Calculated properties

GGA-PBEsol predicts that CdCSe3 (R-3c, #167) has a polycrystalline shear modulus in the Voigt-Reuss-Hill approximation of 14.47 GPa, a Young's modulus (Voigt–Reuss–Hill average) of 39.29 GPa, an elastic stiffness constant C11 of 83.97 GPa, an elastic stiffness constant C12 of 45.49 GPa and an elastic stiffness constant C13 of 34.92 GPa.
WC predicts that half-Heusler titanium cobalt antimonide (-1.2% (001) biaxial strain) has an atomic volume of 16.4 Å³ per atom.
LDA predicts that Li2CP2 (I4/mmm) has a minimum optical phonon frequency ω_min at the Γ point (imaginary modes negative) of 78.36 cm⁻¹.
In the lab, MgTiO3 (R-3) shows a static permittivity of 16. r²SCAN gives LiNbO3-type magnesium titanate a total (electronic + ionic) dielectric constant of 21.9.
PET-OMat-S (machine-learned potential) gives the Ru-Ir-Cu-Al compound RuIrCuAl (P4mm, #99) an atomic volume of 13.5 Å³ per atom.
PET-MAD-S 1.6 (machine-learned potential) gives ordered Zn0.25Cd0.25Hg0.5S0.75Se0.25 (Pmm2, #25) a polycrystalline transverse sound velocity of 1.666 km s⁻¹ and a Debye temperature from elastic constants of 191.2 K.
When GaSe (hexagonal, P63/mmc) is measured, the density is 5.03 g/cm³. GGA-PBE gives gallium selenide (GaSe) (Pnnm, #58) a ρ of 4.50 g/cm³, an energy above the convex hull of competing phases of 90 meV/atom and a cohesive energy (E_coh) of 3.13 eV per atom.
an optimally tuned hybrid with spin-orbit coupling predicts that GaGeSe (R-3m, #166) has a calculated VBM–CBM gap of 1.13 eV.
the Bethe-Salpeter equation (on r2SCAN's bands) predicts that RbNa3HF3 (Pm-3m, #221) has a Bethe-Salpeter binding energy E_b of the first singlet exciton of 1.751 eV, an E(first bright exciton) − E(S_1) of 0.000 meV, a total oscillator strength of the lowest bright exciton of 11.61 per nm³, a polarization-maximized oscillator strength of the lowest bright excitonic transition of 11.6 per nm³ and an E(S_1) − E(T_1) of 1012.9 meV.
PET-OMAD-S (machine-learned potential) predicts that Zr2HfC3 (I4/mmm) has an elastic stiffness constant C44 of 114.5 GPa, a ν_H of 0.236, a polycrystalline longitudinal sound velocity of 6.945 km s⁻¹, a polycrystalline transverse sound velocity of 4.084 km s⁻¹ and a Debye temperature from elastic constants of 579.7 K.
an independent-particle absorption spectrum (r2SCAN+rVV10, shifted to G0W0's gap) gives Al2WO6 (P-31m) a calculated absorption onset relative to the band gap of 0.45 eV.
r²SCAN predicts that KLiF2 (P4/mmm) has a total magnetic moment per atom of 0.00 μB/atom.